Simulation summary

At the MACE-MPA-0 (machine-learned potential) level, Ba3Bi2S7 in I4/mmm shows a unit cell volume (Z = 2) of 730.1 Å³ and a volume per atom of 30.42 Å³.